With r²SCAN, we obtain for Rb2AgBF6 (P1, No. 1) a unit cell volume of 170.5 Å³, a number of atoms in the cell of 10 and a volume per atom of 17.05 Å³.
With r²SCAN+rVV10, we obtain for Rb2KCd7TlIn3Sb13 (Cm) a unit cell volume of 1772 Å³, a number of atoms in the cell of 54 and a volume per atom of 32.82 Å³.
With HSE06, we obtain for NaBa5GeBiO2 (Pnnm) a unit cell volume of 1214 Å³ and a number of atoms in the cell of 40.
Calculations on HfTiO4 (Pc) with PBEsol yield a unit cell volume (12 atoms) of 128.8 Å³ and a volume per atom of 10.73 Å³.
With r²SCAN+rVV10, we obtain for VLaI6 (R3, No. 146) a unit cell volume (hexagonal axes, Z = 3) of 971.5 Å³.
With MACE-MPA-0 (machine-learned potential), we obtain for Ni2HfLa (Amm2, No. 38) a unit cell volume of 156.1 Å³, a number of atoms in the cell of 8 and a volume per atom of 19.52 Å³.
With PBEsol, we obtain for Ag3Rb2FrSb2 (R-3m, No. 166) a unit cell volume (hexagonal axes) of 805.1 Å³, a number of atoms in the cell of 24 and a volume per atom of 33.54 Å³.
Calculations on La3As2Se (Immm, No. 71) with PBEsol yield a unit cell volume of 337.4 Å³ and a number of atoms in the cell of 12.
With r²SCAN, we obtain for InWBa3P4 (P2_1/c, No. 14) a unit cell volume (Z = 8) of 2171 Å³.
With MS0, we obtain for ZnLa2Si (Fm-3m, No. 225) a unit cell volume of 406.5 Å³, a number of formula units Z of 4 and a volume per atom of 25.40 Å³.
Calculations on CsPt2O6 (Fd-3m) with r²SCAN yield a unit cell volume of 1048 Å³ and a number of atoms in the cell of 72.
With OFR2, we obtain for Ta2Ru3Al (Cmmm) a unit cell volume (12 atoms) of 177.3 Å³ and a volume per atom of 14.78 Å³.
With r²SCAN+rVV10, we obtain for Zn2PbSeTe2 (P3m1, No. 156) a unit cell volume of 148.7 Å³ and a number of atoms in the cell of 6.
With SevenNet-0 (machine-learned potential), we obtain for GeTiO4 (Cmmm, No. 65) a unit cell volume of 123.0 Å³ and a number of formula units Z of 2.
With SevenNet-l3i5+D3(BJ) (machine-learned potential), we obtain for TiZrS4Br3Cl (P1, No. 1) a unit cell volume of 240.0 Å³, a number of atoms in the cell of 10 and a volume per atom of 24.00 Å³.
Calculations on ZnAl2 (P-3m1) with LDA yield a unit cell volume of 45.68 Å³ and a number of atoms in the cell of 3.